First-principles data

At the r²SCAN level, TaCrFe₄ (P3̄m1, no. 164) shows a PDOS(EF) of tantalum 5d orbitals per eV per atom of Ta of 1.53, a PDOS(EF) of chromium 3d orbitals per eV per atom of Cr of 0.46 and a PDOS(EF) of iron 3d orbitals per eV per atom of Fe of 0.58.

At the HSE06 + spin-orbit coupling level, electrons as charge carriers in Y₂TeO₆ (P2₁2₁2₁, no. 19) shows a maximum PF/τ at 300 K of 3.0 ×10¹⁰ W/(m K² s), a maximum PF/τ at 600 K of 7.7 ×10¹⁰ W/(m K² s) and a maximum PF/τ at 900 K of 12 ×10¹⁰ W/(m K² s).